Simulation summary

AgTi [Pmma] by PBEsol => electronic DOS in a window of about ±0.2 eV centered on the Fermi energy 1.123 states/eV per atom, avg. Fermi velocity vF 3.013 10⁵ m/s, spin polarisation near the Fermi level -5.12 %, maximum local spin moment 0.357 Bohr magnetons
AgBaGe2Si [I4mm] by LDA => electronic DOS in a window of about ±0.2 eV centered on the Fermi energy 0.224 states/eV per atom
Fe2Si [P-3m1], +1.6% uniaxial strain along [0001] by r2SCAN (remark: doubtful) => electronic DOS in a window of about ±0.2 eV centered on the Fermi energy 0.360 states/eV per atom, spin polarisation near the Fermi level 60.85 %, maximum local spin moment 2.770 Bohr magnetons
ordered SrMg0.5Zn0.5 [R3m] by r2SCAN => electronic DOS in a window of about ±0.2 eV centered on the Fermi energy 0.963 states/eV per atom, avg. Fermi velocity vF 4.416 10⁵ m/s